Task: estimate the DFT-HSE06 result for the F interstitial (F_i) in a-Si36.36N18.18O45.45 (remark: this method failed its lab check in oxides; a learned potential made the glass; HSE06 spreads holes too much in silica; the carrier often lies away from the defect).
Answer: standard deviation of the (0/-1) trap level above E_V among sites 0.51 eV

Q: What does DFT-HSE06 give for C on the Si site (C_Si) in a-Hf16.67Si16.67O66.67 (remark: this method failed its lab check; a learned potential made the glass)?
A: The standard deviation of the (0/-2) trap level above E_V among sites is 0.34 eV.

Task: estimate the DFT-HSE06 result for Ti on the Si site (Ti_Si) in a-Na22.22Si22.22O55.56 (remark: this method failed its lab check; a learned potential made the glass; HSE06 spreads holes too much in silica).
Answer: standard deviation of the (0/-1) trap level above E_V among sites 0.10 eV

Task: estimate the DFT-HSE06 result for the C interstitial (C_i) in a-Sr20Ti20O60 (remark: this method failed its lab check; a learned potential made the glass).
Answer: standard deviation of the (+4/+3) trap level above E_V among sites 0.22 eV, standard deviation of the (+3/+2) trap level above E_V among sites 0.73 eV, standard deviation of the (+2/+1) trap level above E_V among sites 0.27 eV, standard deviation of the (+1/0) trap level above E_V among sites 0.36 eV, standard deviation of the (0/-1) trap level above E_V among sites 0.21 eV and standard deviation of the (-1/-2) trap level above E_V among sites 0.48 eV